First-principles data

According to DFT-r2SCAN, CuNb3 in Cmmm, No. 65 has a calculated band gap of 0.00 eV.
At the DFT-r2SCAN level, ZnPb5STe5 in P3m1, No. 156 shows a calculated band gap of 0.73 eV.
At the DFT-HSE06 level, a random mixed crystal of Te(O0.9375S0.0625)2 in P41212, No. 92 shows a calculated band gap of 3.46 eV.
At the HSE12 level, V2MoO8 in Cmm2 (+2% biaxial strain in the (001) plane) shows a calculated band gap of 2.41 eV.
Experiment gives Se (P3121) a band gap of 1.74 eV. According to r2SCAN+rVV10, trigonal Se in P3121, No. 152 has a calculated band gap of 1.06 eV.
At the DFT-PBEsol level, L12 Fe3Pt in Pm-3m (+2.4% biaxial strain in the (110) plane, other dimensions held) shows a calculated band gap of 0.00 eV.
At the r2SCAN+U level, MoCu2O4 in Fddd, No. 70 shows a calculated band gap of 1.70 eV.
At the r2SCAN+rVV10 level, ZrWS3Te in P3m1 shows a calculated band gap of 0.00 eV.